Within BLYP, rock-salt TiN [Fm-3m] is found to have a cell volume V (Z = 4) of 79.38 Å³.

BaCoN [Pnma, no. 62] was studied in DFT (r2SCAN), where its cell volume V (Z = 4) equals 249.2 Å³.

Zn2GeSiN4 [I-42m] was studied in DFT (PBEsol), where its cell volume V (16 atoms) equals 171.1 Å³ and its volume per atom equals 10.69 Å³.

Th2SiGeSe2 [Immm] was studied in HISS, where its cell volume V equals 283.7 Å³ and its number of formula units Z equals 2.

antifluorite K2Se [Fm-3m] was studied in AM05, where its cell volume V equals 454.2 Å³ and its number of atoms in the cell equals 12.

Within DFT (PBEsol), Ni3Pd [P4/mmm, no. 123] is found to have a cell volume V of 46.06 Å³ and a number of formula units Z of 1.

Within DFT (r2SCAN), CuF2LiNaO [P2_1/m, no. 11] is found to have a cell volume V of 126.2 Å³, a number of formula units Z of 2 and a volume per atom of 10.52 Å³.

Within DFT (r2SCAN), CaO3Te [P2_1, no. 4] is found to have a cell volume V of 515.4 Å³ and a number of formula units Z of 6.

Within hybrid DFT (HSE06), BAl2As2Sb [Pm] is found to have a cell volume V (12 atoms) of 255.7 Å³.

Within DFT (PBEsol), BaHI [P4/nmm] is found to have a cell volume V of 164.4 Å³, a number of atoms in the cell of 6 and a volume per atom of 27.40 Å³.

Within BEEF-vdW, CS3Sc4 [I4/mmm, no. 139] is found to have a cell volume V (Z = 2) of 269.2 Å³.

cubic CaSiO3 perovskite [Pm-3m] was studied in MACE-MPA-0+D3(BJ) (machine-learned potential), where its cell volume V (Z = 1) equals 45.80 Å³.

Within hybrid DFT (HSE06), LiScTe2 [Pnnm, no. 58] is found to have a cell volume V of 202.9 Å³ and a number of atoms in the cell of 8.

F11PPb2Sr [P1, no. 1] was studied in DFT-LDA, where its cell volume V (Z = 1) equals 213.5 Å³.

Within DFT (PBE), C5Sc2V3 [C2/m, no. 12] is found to have a cell volume V of 203.4 Å³ and a number of atoms in the cell of 20.

Within DFT (r2SCAN), NiW [P4/mmm, no. 123] is found to have a cell volume V (2 atoms) of 25.99 Å³.

F4MgRbTl [I4mm, no. 107] was studied in optB88-vdW, where its cell volume V (Z = 2) equals 234.7 Å³.

Within vdW-DF2, grossular garnet Al2Ca3O12Si3 is found to have a cell volume V of 1758 Å³ and a number of formula units Z of 8.

SSeZn2 [Cm, no. 8] was studied in Stillinger-Weber (force field), where its cell volume V equals 343.0 Å³ and its number of formula units Z equals 4.

Within DFT (r2SCAN), W3O8Cl2 [P6mm] is found to have a cell volume V of 1798 Å³ and a number of formula units Z of 6.

Within DFT (PBE), C15 LaMg2 [Fd-3m, no. 227] is found to have a cell volume V of 678.5 Å³ and a number of formula units Z of 8.

Cs3KPt2H4 [P-4m2] was studied in DFT (PBEsol), where its cell volume V equals 277.1 Å³, its number of formula units Z equals 1 and its volume per atom equals 27.71 Å³.

Within r²SCAN+rVV10, TaNi2 [Cmmm] is found to have a cell volume V (12 atoms) of 152.5 Å³.

P4Sr3Y2 [C2/m, no. 12] was studied in DFT (r2SCAN), where its cell volume V (72 atoms) equals 1997 Å³.

Within MACE-MPA-0 (machine-learned potential), CdHgS2 [Cm] is found to have a cell volume V (8 atoms) of 213.7 Å³.

TiC [P63/mmc] was studied in DFT (PBEsol), where its cell volume V equals 47.27 Å³ and its number of atoms in the cell equals 4.

Within GFN1-xTB (tight binding), AlAs3Ga3Sb [Cm, no. 8] is found to have a cell volume V of 392.7 Å³ and a number of formula units Z of 2.

Ga3Al2P3As2 [Imm2] was studied in SevenNet-l3i5 (machine-learned potential), where its cell volume V equals 436.4 Å³ and its number of formula units Z equals 2.

Within r²SCANh, Ba2O7S2 [P2_1/m, no. 11] is found to have a cell volume V of 339.0 Å³ and a number of atoms in the cell of 22.

S4TiZr [P-4m2, no. 115] was studied in PBEsol+U, where its cell volume V equals 114.3 Å³ and its number of formula units Z equals 1.

Within rev-vdW-DF2, MoS4Ta [P-6m2, no. 187] is found to have a cell volume V (Z = 1) of 112.1 Å³.

Within SCAN, CuNb3O8 [P21/c] is found to have a cell volume V (48 atoms) of 552.0 Å³ and a volume per atom of 11.50 Å³.